{"compound": "tetragonal Cu1 Ir1 Mn2 Pd2", "space_group": "P4/mmm", "method": "r²SCAN", "net moment [μB/formula unit]": 0.00}
{"compound": "monoclinic Be1 Ca1 N3 V1", "space_group": "P21", "method": "HSE", "net moment [μB/formula unit]": 0.00}
{"compound": "LaMgCoIn4", "space_group": "P4/mmm", "method": "r²SCAN", "net moment [μB/formula unit]": 0.00}
{"compound": "triclinic Ca1 K6 Pb1 S12 Sc4", "space_group": "P-1", "method": "HSE", "net moment [μB/formula unit]": 0.00}
{"compound": "cubic Pb1 Sn3 Te4", "space_group": "Pm-3m", "method": "r2SCAN+rVV10", "net moment [μB/formula unit]": 0.00}
{"compound": "triclinic B1 C3 Co2 Gd2", "space_group": "P1", "method": "r²SCAN", "remark": "doubtful; another spin order may be lower", "net moment [μB/formula unit]": 13.32}
{"compound": "rhombohedral Be1 H3 K1", "space_group": "R3m", "method": "r²SCAN", "net moment [μB/formula unit]": 0.00}
{"compound": "orthorhombic Ru3 Si3 Y2", "space_group": "Pmmn", "method": "r²SCAN", "net moment [μB/formula unit]": 0.00}
{"compound": "tetragonal Co1 Gd1 Pb5", "space_group": "P4/mmm", "method": "LDA+U", "remark": "another spin order may be lower", "net moment [μB/formula unit]": 7.55}
{"compound": "monoclinic Bi1 Nb1 O6 Sr2", "space_group": "Pc", "method": "HSE", "net moment [μB/formula unit]": 0.00}
{"compound": "tetragonal Bi1 Co3 O8", "space_group": "P41", "method": "r2SCAN+U", "net moment [μB/formula unit]": 0.00}
{"compound": "tetragonal zinc arsenide", "space_group": "I41/acd", "method": "r2SCAN+rVV10", "net moment [μB/formula unit]": 0.00}
{"compound": "cubic Ir1 P1 S1", "space_group": "P213", "method": "HSE", "net moment [μB/formula unit]": 0.00}
{"compound": "monoclinic C3 Ti2 Zr2", "space_group": "C2/m", "method": "r²SCAN", "net moment [μB/formula unit]": 0.00}
{"compound": "orthorhombic cadmium carbonate", "space_group": "Pnma", "method": "r²SCAN", "net moment [μB/formula unit]": 0.00}
{"compound": "rhombohedral Bi1 Na1 S1 Te1", "space_group": "R3m", "method": "r2SCAN+rVV10", "net moment [μB/formula unit]": 0.00}
{"compound": "TlAlCrF7", "space_group": "Cmcm", "method": "r2SCAN+rVV10", "net moment [μB/formula unit]": 0.00}
{"compound": "YAuSi", "space_group": "P63mc", "method": "r²SCAN", "net moment [μB/formula unit]": 0.00}
{"compound": "PbZn31O16S16", "space_group": "C2", "method": "r2SCANh", "net moment [μB/formula unit]": 0.00}
{"compound": "monoclinic Cu2 O6 Ru1", "space_group": "P21/m", "method": "r²SCAN", "remark": "the magnetic order is undecided", "net moment [μB/formula unit]": 0.05}
{"compound": "SnS", "space_group": "Cmcm", "method": "r2SCAN+rVV10", "net moment [μB/formula unit]": 0.00}
{"compound": "TlGe2Te3", "space_group": "C2/m", "method": "HSEsol", "net moment [μB/formula unit]": 0.00}
{"compound": "monoclinic Ge1 Na1 O5 U1", "space_group": "C2/c", "method": "r2SCAN+U", "net moment [μB/formula unit]": 0.00}
{"compound": "tetragonal Nb1 Ru2 Ti2 V2 Zr1", "space_group": "P-4m2", "method": "r2SCAN+D3(BJ)", "net moment [μB/formula unit]": 0.00}
{"compound": "trigonal Os1 Zr2", "space_group": "P-3m1", "method": "r²SCAN", "net moment [μB/formula unit]": 1.0}
{"compound": "tetragonal Fe1 Zn2", "space_group": "I41/amd", "method": "BEEF-vdW", "net moment [μB/formula unit]": 2.14}
{"compound": "tetragonal Co1 Ti4 Zr1", "space_group": "P4/mmm", "method": "HSE", "net moment [μB/formula unit]": 0.42}
{"compound": "tetragonal N3 Nb1 Sn1 Sr1", "space_group": "P4/nmm", "method": "r²SCAN", "net moment [μB/formula unit]": 0.00}
{"compound": "cubic Ir3 Sn7", "space_group": "Im-3m", "method": "DFT-LDA", "net moment [μB/formula unit]": 0.00}
{"compound": "monoclinic C2 Tb2 Te1", "space_group": "C2/c", "method": "r²SCAN", "remark": "4f moments left out", "net moment [μB/formula unit]": 0.00}
{"compound": "trigonal Co2 Cu1", "space_group": "P-3m1", "method": "GGA-PBEsol", "remark": "other calculations of this phase find no net moment", "net moment [μB/formula unit]": 3.15}
{"compound": "orthorhombic Cu3 O4 Sr1", "space_group": "Cmmm", "method": "GGA-PBEsol", "net moment [μB/formula unit]": 0.49}